{"formula": "AlB2N3", "sg": "P-6m2, hexagonal", "xc": "PBE+D3(BJ)", "cell volume V [Å³]": 128.8, "number of formula units Z": 2}
{"formula": "KCaBiCl6", "sg": "P-31c, trigonal", "xc": "r2SCAN+rVV10", "cell volume V [Å³]": 561.6, "number of atoms in the cell": 18, "volume per atom [Å³]": 31.20}
{"formula": "CsZnScF6", "sg": "P312, trigonal", "xc": "r²SCAN", "cell volume V [Å³]": 168.2, "number of atoms in the cell": 9}
{"formula": "RbNb(BO3)2", "sg": "R-3m, rhombohedral", "xc": "r²SCAN", "cell volume V (hexagonal axes, 30 atoms) [Å³]": 394.5}
{"formula": "Ba3O2", "sg": "R-3m", "xc": "r2SCAN+rVV10", "cell volume V (hexagonal axes) [Å³]": 413.6, "number of formula units Z": 3}
{"formula": "CdPb2As2", "sg": "R-3m, rhombohedral", "xc": "r2SCAN+rVV10", "cell volume V (hexagonal axes, Z = 3) [Å³]": 395.8}
{"formula": "CaC2O2N2", "sg": "R32, rhombohedral", "xc": "HSE06", "cell volume V (hexagonal axes) [Å³]": 713.2, "number of atoms in the cell": 63}
{"formula": "B2 YIr", "xc": "LAK", "cell volume V (Z = 1) [Å³]": 41.48}